Simulation summary

According to PBEsol, FePdSrAs2 (F222) has a cell volume (Z = 4) of 384.4 Å³ and a volume per atom of 19.22 Å³.
At the r2SCAN level, Y4SrS5 (I4/mmm) shows a volume of the conventional unit cell (Z = 2) of 442.6 Å³.
According to r2SCAN, TaGeAs (P4/nmm) has a conventional cell volume (Z = 2) of 101.6 Å³.
According to PBE+D3(BJ), sphalerite-type ZnTe has a volume of the conventional unit cell (8 atoms) of 234.1 Å³.